Simulation summary

Cs2PdTe2 [Immm] | HLE17 | average electron effective mass: 0.74 m_0
In1 P1 S1 Zn1 [R3m] | HSE06 with spin-orbit coupling where it matters, over all directions | average electron effective mass: 0.17 m_0
In2 Mg1 Te4 [P4̄2m] | PBEsol | average electron effective mass: 0.12 m_0
Cd2 Ni1 O6 Pa1 [C2/m] | r2SCAN+U | average electron effective mass: 2.00 m_0
Ge7Si25 [P1] | r²SCAN | average electron effective mass: 0.36 m_0
Cl4 Cs2 I2 V1 [Immm] | r2SCAN+U+rVV10 | average electron effective mass: 2.80 m_0
Cl6 Cr1 In2 Li1 [Fm3̄m] | r2SCAN+U | average electron effective mass: 2.40 m_0
HfNBr [Pmmn] | r2SCAN+rVV10 | average electron effective mass: 0.53 m_0
B2 Ca1 O6 Sr2 [C2/m] | PBEsol | average electron effective mass: 0.57 m_0
Ag1 Cs1 Te2 Zn1 [I4̄m2] | mBEEF | average electron effective mass: 0.24 m_0
O1 Zn1 [P3m1], +1.2% (0001) biaxial strain | TASK | average electron effective mass: 0.25 m_0; vs experiment: unstrained O1 Zn1 (phase not stated): electron mass 0.24 m_e (single crystal, bare mass, above LO phonon frequency, Faraday effect)
elpasolite K₂LiAlH₆ | HSE06 | average electron effective mass: 0.46 m_0
Bi1 Mg2 O6 Y1 [R3] | LDA | average electron effective mass: 0.48 m_0
Mn3 O8 P2 [P2₁/c] | r2SCAN+U | average electron effective mass: 0.52 m_0
LaZnPO [R-3m] | r²SCAN | average electron effective mass: 0.29 m_0
Ca4 Cl1 P1 Te2 [I4/mmm] | r²SCAN (remark: doubtful) | average electron effective mass: 0.38 m_0